Calculated properties

Compound & Symmetry & System & observed & Method & Result \\
\hline
Ba₄PtO₆ & R-3c & at 300 K & - & DFT (r2SCAN) & phonon frequency at 50% of cumulative κ_lat (grain size 100 nm) 60 cm⁻¹; phonon frequency at 90% of cumulative κ_lat (grain size 100 nm) 176 cm⁻¹ \\
La₅BiTe₄ & I4/mmm & - & - & r²SCAN+rVV10 & incompressibility 59 GPa \\
tribasic magnesium phosphate (Mg₃(PO₄)₂) & R-3m & - & Mg3(PO4)2 (farringtonite, P21/c): density = 2.76 g/cm³ (calculated X-ray density) & DFT (r2SCAN) & ρ_calc 3.44 g/cm3; E_compound − E_competing phases 94 meV/atom; E_coh 5.43 eV per atom \\
ZnCrF6 & R-3 & +2.4% uniaxial strain along [0001], other dimensions held & - & hybrid DFT (HSE06) & average nearest-neighbour interatomic distance 1.847 Å; shortest F–neighbor distance in the first coordination shell 1.819 Å; longest F bond length in the first coordination shell 2.041 Å \\
ScZr₂Al₆ & P6/mmm & - & - & PET-OMat-S (machine-learned potential) & atomic volume 18 A^3/atom \\
ScInTe₃ & Cmc2₁ & indium on the scandium site, in the growth that favours it most & - & r²SCAN+rVV10 with HSE06 band edges & defect formation energy at the valence band maximum (q = 0) 0.13 eV; defect formation energy at the valence band maximum (q = -1) 1.16 eV \\
Rb₂ZrS₄ & Pbca & - & - & hybrid DFT (HSE06) & calculated smallest direct band-gap energy E_g,dir 2.85 eV; calculated E_g (with SOC) 2.85 eV \\
tin(II) fluoride (SnF₂) & P-3m1 & - & - & r²SCAN+rVV10 & occupation n_5s per Sn atom 1.7; occupied Sn 5s band centre relative to the VBM -3.45 eV; occupation n_5p per Sn atom 0.8; occupied Sn 5p band centre relative to the VBM -3.89 eV; occupation n_2p per F atom 5.6; occupied F 2p band centre relative to the VBM -4.13 eV \\
KSrCoH6 & F-43m & - & - & DFT (r2SCAN) & calculated electronic band gap 2.4 eV \\
Hf₃Zr₃CN₃ & P1 & titanium atom occupying a zirconium lattice site (next to 2 C and 4 N), 1 in 9 & - & DFT (r2SCAN) & cell length a 3.226 Å; lattice constant b 5.627 Å; average distance from the impurity site to the 6 nearest atoms 2.309 Å; relative change in mean atomic volume -1.234 % \\
CdZn₄Se₄Te & R3m & at 0.5 GPa & - & hybrid DFT (HSE06) & atomic volume 25 A^3/atom \\
SrCuTeF & P4/nmm & Li on Sr's site, in the growth that favours it most & - & r²SCAN with HSE06 band edges & formation energy for E_F in the middle of the band gap -0.26 eV \\